Compound & Space group & Theory & Total magnetic moment per formula unit [Bohr magnetons] \\
\hline
Hf2ZrBeN & Cmcm & r2SCAN meta-GGA & 0.00 \\
Ba3Bi3O8 & P-1 & r2SCAN+U & 0.00 \\
Lu2WO6 & No. 13 & r2SCAN+U & 0.00 \\
IrPt2Be2Zn & No. 123 & DFT (PBEsol) & 0.00 \\